compound & space group & system & functional & remark & result \\
\hline
Rb4ZnSb2 & R-3m & - & r2SCAN+rVV10 & - & root-mean-square displacement of Rb along one axis at 298 K 0.204 angstrom; root-mean-square displacement of Zn along one axis at 298 K 0.166 angstrom; root-mean-square displacement of Sb along one axis at 298 K 0.179 angstrom \\
film of RuAl(110) on LiAlSi(110) & - & - & r2SCAN+rVV10 & this method failed a lab check: work of separation & ideal work of separation 3.21 J/m^2 \\
Mn2FeGe & P4/mmm & Ti substituting for Mn, 1 in 16 & r2SCAN meta-GGA & doubtful: it relaxed to a cell whose proportions differ from the given one's by over 8% & substitution energy -0.59 eV \\
monoclinic C9H12N2O5 & P2_1 & - & r2SCAN+rVV10 & - & ⟨V_Bader⟩(C) 6.2 Å3; ⟨V_Bader⟩(H) 4.7 Å3; ⟨V_Bader⟩(O) 16.2 Å3; ⟨V_Bader⟩(N) 13.0 Å3 \\